cubic perovskite O₃SiSr, Eu-for-Sr substitution, defect formation energy minimized over growth conditions by r2SCAN with HSE06 band edges => formation energy in the +2 charge state with the Fermi level at the valence band maximum -2.75 eV, formation energy in the +1 charge state with the Fermi level at the valence band maximum -3.07 eV, formation energy in the 0 charge state with the Fermi level at the valence band maximum 0.24 eV, formation energy in the -1 charge state with the Fermi level at the valence band maximum 5.75 eV
HfH₂(101) [I4/mmm]/Ar(111) [Fm3̄m] interface, coincidence cell 4 by r2SCAN+rVV10 with HSE06 band edges (remark: this method failed a lab check: a barrier's change between two metals on one substrate) => electron injection barrier 3.01 eV, hole injection barrier 7.41 eV
YMnGa intermetallic in P6̄2m, #189 by r2SCAN => volume 21 Å³ per atom
LaGa₆Pd intermetallic in P4/mmm, #123 by PBEsol => computed VBM–CBM gap 0.0 eV